DFT results

According to r²SCAN+U, MnHfSb₂O₈ (Cmmm) (evaluated at temperature T = 300 K) has a frequency ω at which the normalized cumulative κ_L reaches 50% of 77 cm^-1 and a frequency ω at which the normalized cumulative κ_L reaches 90% of 214 cm^-1.
According to r²SCAN, NaGeSbO₅ (C2/c) (evaluated at temperature T = 600 K) has a frequency ω at which the normalized cumulative κ_L reaches 50% of 64 cm^-1 and a frequency ω at which the normalized cumulative κ_L reaches 90% of 347 cm^-1.
At the r²SCAN level, Mg2V2O7 (C2/c) (at 300 K) shows a frequency ω at which the normalized cumulative κ_L reaches 50% of 64 cm^-1 and a frequency ω at which the normalized cumulative κ_L reaches 90% of 297 cm^-1.
At the r²SCAN+rVV10 level, MnHfSe₄ (P2/m) (evaluated at temperature T = 300 K) shows a frequency ω at which the normalized cumulative κ_L reaches 50% of 39 cm^-1 and a frequency ω at which the normalized cumulative κ_L reaches 90% of 94 cm^-1.
At the r²SCAN+rVV10 level, emplectite BiCuS₂ (evaluated at temperature T = 300 K) shows a frequency ω at which the normalized cumulative κ_L reaches 50% of 30 cm^-1 and a frequency ω at which the normalized cumulative κ_L reaches 90% of 58 cm^-1.
According to r²SCAN, Sr₂TiO(PO₄)₂ (Cc) (evaluated at temperature T = 600 K) has a frequency ω at which the normalized cumulative κ_L reaches 50% of 86 cm^-1 and a frequency ω at which the normalized cumulative κ_L reaches 90% of 712 cm^-1.
According to r²SCAN+rVV10, ZnAl₂Te₂Se₂ (C2) (evaluated at temperature T = 600 K) has a frequency ω at which the normalized cumulative κ_L reaches 50% of 39 cm^-1 and a frequency ω at which the normalized cumulative κ_L reaches 90% of 78 cm^-1.
According to r²SCAN, hexagonal nickel nitride (evaluated at temperature T = 300 K) has a frequency ω at which the normalized cumulative κ_L reaches 50% of 97 cm^-1 and a frequency ω at which the normalized cumulative κ_L reaches 90% of 194 cm^-1.
At the r²SCAN level, lithium zinc silicate (Li₂ZnSiO₄) (P2₁/c) (evaluated at temperature T = 300 K) shows a frequency ω at which the normalized cumulative κ_L reaches 50% of 65 cm^-1 and a frequency ω at which the normalized cumulative κ_L reaches 90% of 131 cm^-1.
According to r²SCAN, CuPt-ordered InGaP2 (R3m) (at 300 K) has a frequency ω at which the normalized cumulative κ_L reaches 50% of 60 cm^-1 and a frequency ω at which the normalized cumulative κ_L reaches 90% of 99 cm^-1.
According to r²SCAN, Ti₆O (P-31c) (evaluated at temperature T = 600 K) has a frequency ω at which the normalized cumulative κ_L reaches 50% of 111 cm^-1 and a frequency ω at which the normalized cumulative κ_L reaches 90% of 209 cm^-1.
According to r²SCAN, K₂LiAlH₆ (R-3m) (evaluated at temperature T = 300 K) has a frequency ω at which the normalized cumulative κ_L reaches 50% of 64 cm^-1 and a frequency ω at which the normalized cumulative κ_L reaches 90% of 119 cm^-1.
At the r²SCAN+rVV10 level, ZrSnSe4 (Imm2) (at 600 K) shows a frequency ω at which the normalized cumulative κ_L reaches 50% of 35 cm^-1 and a frequency ω at which the normalized cumulative κ_L reaches 90% of 83 cm^-1.
According to r²SCAN+rVV10, Rb₂CdCl₂F₂ (I4/mmm) (evaluated at temperature T = 300 K) has a frequency ω at which the normalized cumulative κ_L reaches 50% of 37 cm^-1 and a frequency ω at which the normalized cumulative κ_L reaches 90% of 101 cm^-1.
At the r²SCAN level, La₃MgAlS₇ (P6₃) (evaluated at temperature T = 600 K) shows a frequency ω at which the normalized cumulative κ_L reaches 50% of 37 cm^-1 and a frequency ω at which the normalized cumulative κ_L reaches 90% of 128 cm^-1.
According to r²SCAN+rVV10, BaSrMgP2 (Cmc21) (at 300 K) has a frequency ω at which the normalized cumulative κ_L reaches 50% of 44 cm^-1 and a frequency ω at which the normalized cumulative κ_L reaches 90% of 135 cm^-1.